With r2SCAN, we obtain for Mg2Ge3O8 in C2/m, no. 12 (at a temperature of 300 K) a grain-interior phonon thermal conductivity parallel to a at 100 nm grain size of 6.5 W/(m K), a lattice thermal conductivity along the b axis within a single 100 nm grain of 11 W/(m K) and a κL along c in a single 100 nm grain of 13 W/(m K).

With r2SCAN, we obtain for BaBi2O6 in P-31m (at 600 K) a grain-interior phonon thermal conductivity parallel to a at 100 nm grain size of 2.1 W/(m K), a lattice thermal conductivity along the b axis within a single 100 nm grain of 2.1 W/(m K) and a κL along c in a single 100 nm grain of 1.1 W/(m K).

With r2SCAN, we obtain for Zr2Se in Pnnm, no. 58 (at a temperature of 300 K) (remark: metallic, and in good metals electrons carry most of the heat; the lattice part leaves out scattering by electrons, so may be too high) a grain-interior phonon thermal conductivity parallel to a at 100 nm grain size of 2.6 W/(m K), a lattice thermal conductivity along the b axis within a single 100 nm grain of 2.9 W/(m K) and a κL along c in a single 100 nm grain of 6.5 W/(m K).

Calculations on NdP5 in P21/m (at 300 K) with r2SCAN yield a grain-interior phonon thermal conductivity parallel to a at 100 nm grain size of 2.8 W/(m K), a lattice thermal conductivity along the b axis within a single 100 nm grain of 4.9 W/(m K) and a κL along c in a single 100 nm grain of 3.7 W/(m K).

With r2SCAN+rVV10, we obtain for Mg4TeSe2S in P-4m2, no. 115 (at a temperature of 300 K) a grain-interior phonon thermal conductivity parallel to a at 100 nm grain size of 6.6 W/(m K), a lattice thermal conductivity along the b axis within a single 100 nm grain of 6.6 W/(m K) and a κL along c in a single 100 nm grain of 2.6 W/(m K).

With r2SCAN+rVV10, we obtain for IrTe6Br3 in R-3c, no. 167 (at a temperature of 300 K) a grain-interior phonon thermal conductivity parallel to a at 100 nm grain size of 0.37 W/(m K), a lattice thermal conductivity along the b axis within a single 100 nm grain of 0.37 W/(m K) and a κL along c in a single 100 nm grain of 1.9 W/(m K).

Calculations on LaRhIrO6 in P-31c, no. 163 (at a temperature of 600 K) with r2SCAN yield a grain-interior phonon thermal conductivity parallel to a at 100 nm grain size of 2.5 W/(m K), a lattice thermal conductivity along the b axis within a single 100 nm grain of 2.5 W/(m K) and a κL along c in a single 100 nm grain of 1.9 W/(m K).

With r2SCAN+rVV10, we obtain for BaSr3S4 in P4/mmm (at 600 K) a grain-interior phonon thermal conductivity parallel to a at 100 nm grain size of 2.4 W/(m K), a lattice thermal conductivity along the b axis within a single 100 nm grain of 2.4 W/(m K) and a κL along c in a single 100 nm grain of 1.6 W/(m K).

Calculations on Sr2Ag(PO4)2 in C2/m, no. 12 (at a temperature of 600 K) with r2SCAN yield a grain-interior phonon thermal conductivity parallel to a at 100 nm grain size of 1.2 W/(m K), a lattice thermal conductivity along the b axis within a single 100 nm grain of 1.3 W/(m K) and a κL along c in a single 100 nm grain of 0.99 W/(m K).

With r2SCAN+U, we obtain for La2Co2O5 in Pnma, no. 62 (at a temperature of 300 K) a grain-interior phonon thermal conductivity parallel to a at 100 nm grain size of 2.0 W/(m K), a lattice thermal conductivity along the b axis within a single 100 nm grain of 1.5 W/(m K) and a κL along c in a single 100 nm grain of 2.2 W/(m K).

Calculations on FeGeOS in Pca21, no. 29 (at a temperature of 300 K) with r2SCAN yield a grain-interior phonon thermal conductivity parallel to a at 100 nm grain size of 1.1 W/(m K), a lattice thermal conductivity along the b axis within a single 100 nm grain of 1.8 W/(m K) and a κL along c in a single 100 nm grain of 2.1 W/(m K).

Calculations on La2OSe2 in Pnma (at 600 K) with r2SCAN+rVV10 yield a grain-interior phonon thermal conductivity parallel to a at 100 nm grain size of 0.49 W/(m K), a lattice thermal conductivity along the b axis within a single 100 nm grain of 1.6 W/(m K) and a κL along c in a single 100 nm grain of 0.96 W/(m K).

Calculations on Ti3W(PO4)6 in R3, no. 146 (at a temperature of 300 K) with r2SCAN yield a κL along c in a single 100 nm grain of 1.3 W/(m K).

Calculations on BaRhIrO6 in P312, no. 149 (at a temperature of 600 K) with r2SCAN yield a grain-interior phonon thermal conductivity parallel to a at 100 nm grain size of 2.5 W/(m K), a lattice thermal conductivity along the b axis within a single 100 nm grain of 2.5 W/(m K) and a κL along c in a single 100 nm grain of 0.94 W/(m K).

Calculations on MgCdSn2As4 in I-4, no. 82 (at a temperature of 600 K) with r2SCAN+rVV10 yield a grain-interior phonon thermal conductivity parallel to a at 100 nm grain size of 1.8 W/(m K), a lattice thermal conductivity along the b axis within a single 100 nm grain of 1.8 W/(m K) and a κL along c in a single 100 nm grain of 1.6 W/(m K).

Calculations on TbMnO3 in Pnma, no. 62 (at a temperature of 300 K) with r2SCAN+U yield a grain-interior phonon thermal conductivity parallel to a at 100 nm grain size of 3.5 W/(m K), a lattice thermal conductivity along the b axis within a single 100 nm grain of 5.1 W/(m K) and a κL along c in a single 100 nm grain of 3.8 W/(m K).